{"compound": "Fe4CoNi3", "space_group": "P4mm", "method": "PBEsol", "cell volume (8 atoms) [Å³]": 86.11}
{"compound": "Hg3AsS4Cl", "space_group": "P63mc", "method": "r2SCAN", "cell volume (18 atoms) [Å³]": 453.8, "volume per atom [Å³]": 25.21}
{"compound": "Sc₄RhCo₃", "space_group": "No. 123", "method": "SevenNet-l3i5 (machine-learned potential)", "cell volume [Å³]": 125.9, "number of atoms in the cell": 8}
{"compound": "AgBiF₄", "space_group": "No. 123", "method": "WC", "cell volume (Z = 1) [Å³]": 90.89}
{"compound": "B8 MgTe", "method": "PBEsol+D3", "cell volume [Å³]": 103.1, "number of atoms in the cell": 4}
{"compound": "LiBiS", "space_group": "No. 11", "method": "optB88-vdW", "cell volume (6 atoms) [Å³]": 154.2, "volume per atom [Å³]": 25.70}
{"compound": "HfNbVN₃", "space_group": "No. 149", "method": "optB86b-vdW", "cell volume (Z = 2) [Å³]": 128.0}
{"compound": "GdInCl6", "space_group": "R-3", "method": "r2SCAN", "cell volume (hexagonal axes) [Å³]": 646.8, "number of formula units Z": 3}
{"compound": "Rb3MoO3F3", "space_group": "R3", "method": "LDA", "cell volume (hexagonal axes, Z = 3) [Å³]": 518.7}
{"compound": "AlB₃N₂P₂", "space_group": "No. 156", "method": "GFN1-xTB (tight binding)", "cell volume [Å³]": 86.22, "number of atoms in the cell": 8}
{"compound": "Sr₂IrAl", "space_group": "No. 160", "method": "r²SCAN+rVV10", "cell volume (hexagonal axes) [Å³]": 391.7, "number of atoms in the cell": 12}
{"compound": "VWRe2B4", "space_group": "Pmm2", "method": "r2SCAN", "cell volume [Å³]": 78.40, "number of atoms in the cell": 8}